| Formula | Space group | Theory | Incompressibility [GPa] |
|---|---|---|---|
| Co5Ir | Cmmm | r²SCAN | 210 |
| Ru₃HoB₂ | P6/mmm, hexagonal | r²SCAN | 240 |
| IrKP | Cmce, orthorhombic | r2SCAN+rVV10 | 68 |
| InCu₃Te₄ | I4̄2m, tetragonal | r2SCAN+rVV10 | 58 |